Simulation summary

| formula | space group | case | method | remark | result | measured |
|---|---|---|---|---|---|---|
| Zn2Si | Fm-3m | -2% biaxial strain in the (001) plane | DFT-PBEsol | - | lowest Γ-point phonon frequency excluding acoustic modes (imaginary reported as negative) 131.5 cm⁻¹ | - |
| hexagonal Ag2MgSr | P63/mmc, No. 194 | - | DFT-r2SCAN | - | average volume per atom 26.1 A^3/atom | - |
| alpha-FeP4 | P21/c | - | DFT-r2SCAN | - | static relative permittivity 20.2 | - |
| cubic CuLiTe(110) surface | F-43m, No. 216 | - | DFT-r2SCAN | - | surface energy per unit area 0.54 J m⁻² | - |
| triclinic stannic iodate | P-1, No. 2 | Ga substitutional on Sn | r²SCAN+rVV10 with HSE06 band edges | - | number of singly occupied orbitals in the +2 charge state 1; number of singly occupied orbitals in the +1 charge state 0.00; number of singly occupied orbitals in the 0 charge state 1; number of singly occupied orbitals in the -1 charge state 0.00 | - |
| tetragonal Ir2LaP2 | P4/nmm, No. 129 | - | DFT-r2SCAN | - | DOS at the Fermi level 0.37 per eV per atom | - |
| La2Fe4AsPN2 | Amm2 | spins ferromagnetic | DFT-r2SCAN | - | DOS within ~0.4 eV of EF 0.712 states/eV per atom; spin polarisation near the Fermi level -27.38 %; highest spin moment of any atom 2.327 Bohr magnetons | - |
| cubic AlCr4NiS8 | F-43m, No. 216 | - | DFT-r2SCAN | - | magnetic moment per atom 0.00 Bohr magnetons per atom | - |
| tetragonal Al2BaPtZn | I4mm, No. 107 | - | r²SCAN+D3(BJ)-ATM | - | DOS within ~0.2 eV of EF 0.620 states/eV per atom | - |
| orthorhombic DyMnOs(110) surface | Imma, No. 74 | - | DFT-r2SCAN | - | workfunction 3.54 eV | - |
| triclinic C9H16DyNaO9 | P-1, No. 2 | - | r²SCAN+rVV10 | 4f levels left out | formation energy relative to the convex hull 87 meV per atom; crystal density 2.26 g/cm^3 | - |
| monoclinic HfN6Ta3(30-1) surface | P21/m, No. 11 | slab: large | DFT-r2SCAN | - | Ead of H using r²SCAN -0.675 eV | - |
| magnesium metasilicate post-perovskite | Cmcm, No. 63 | - | DFT-r2SCAN | - | isotropic average of the static dielectric tensor 14.1; average polar optical phonon energy ħω_po 97 meV; ⟨ħω_ph⟩ 61 meV | MgSiO3 (enstatite, Pbca): static permittivity = 8.23 (natural mineral) |
| Na2ThP2 | P-3m1 | +1.5% uniaxial strain along [0001] | PET-OMat-S+D3(BJ) (machine-learned potential) | - | strain-induced change in total energy 0.797 meV per atom; uniaxial stress σ (positive in tension) 0.713 GPa | - |
| trigonal C4Pb7Si | P3m1, No. 156 | at 4 gigapascals | MS-PBEl | - | DOS within ~0.4 eV of EF 0.307 states/eV per atom | - |
| orthorhombic cobalt(III) phosphate | Pnma, No. 62 | - | r²SCAN+U | - | maximum altermagnetic splitting ΔE_max 0.10 eV; average altermagnetic (AM) splitting of opposite-spin bands 0.019 eV; E(lowest non-altermagnetic order) − E(lowest altermagnetic order) 0.0 meV per magnetic atom | - |
| tetragonal Sb2TaTi5 | P-4m2, No. 115 | - | DFT-r2SCAN | - | saturation magnetisation μ_0M_s 0.35 T; degree of spin polarisation at the Fermi energy -11 % | - |
| monoclinic Hf2NiS4 | Cm, No. 8 | electron transport | r²SCAN + spin-orbit coupling | The undoped crystal's own electrons and holes change the coefficient by 10 μV/K or more up to 10¹⁸ per cm³ at 300 K, up to 10¹⁹ at 600 K and up to 10²⁰ at 900 K, and the second set's often at heavier doping and lower temperature too. Those values hang on the gap, and on giving electrons and holes the same relaxation time. r2SCAN usually makes a gap too narrow. HSE06 gives these bands a gap of 0.88 eV | Seebeck coefficient at room temperature and a carrier concentration of 1e+18 cm⁻³ -564 uV/K; Seebeck coefficient at room temperature and a carrier concentration of 1e+19 cm⁻³ -408 uV/K; Seebeck coefficient at room temperature and a carrier concentration of 1e+20 cm⁻³ -215 uV/K; Seebeck coefficient at room temperature and a carrier concentration of 1e+21 cm⁻³ -60 uV/K | - |
| WMoSi3C5 | R3m | - | PET-OMat-S (machine-learned potential) | - | single-crystal elastic constant C44 61.68 GPa; Poisson's ratio (Voigt–Reuss–Hill average) 0.324; isotropic aggregate VP 7.261 km/s; vt (polycrystal) 3.709 km/s; Debye characteristic temperature from elastic data 549.2 K | - |
| orthorhombic In3La2Mg2 | Cmcm, No. 63 | - | DFT-r2SCAN | - | 5d orbital population per La atom (occupied states) 2.1; occupied La 5d band center relative to the Fermi level -1.48 eV; 4f orbital population per La atom (occupied states) 0.1; occupied La 4f band center relative to the Fermi level -0.98 eV; 5s orbital population per In atom (occupied states) 1.2; occupied In 5s band center relative to the Fermi level -5.58 eV | - |
| CaPt2SnSb | P21/m | - | DFT-r2SCAN | - | bare intraband plasma frequency ħω_p 4.86 eV; lowest of the three principal unscreened plasma energies 4.15 eV; lowest volume plasmon energy Ep 12.93 eV; negative of the ratio of the real to the imaginary part of the permittivity at 633 nm 0.40; fraction of incident sunlight absorbed by an opaque specimen 40 %; T_vis of a 10 nm film 37 % | - |
| K2GeP2 | Ibam | - | r²SCAN+rVV10 | - | me* along c 0.68 m₀; electron effective mass along a 1.2 m₀; electron effective mass along [010] 2.1 m₀ | - |
| tetragonal BIn3P4 | P-4m2, No. 115 | - | GFN1-xTB (tight binding) | without LO-TO splitting | ω_max(Γ) 557 cm⁻¹ | - |
| MgZn3Te4 | I-42m | (110) surface, ending in MgZnTe2 over Te, from the bulk band edges | DFT-HSE06 | - | conduction band minimum below the vacuum level 3.29 eV | - |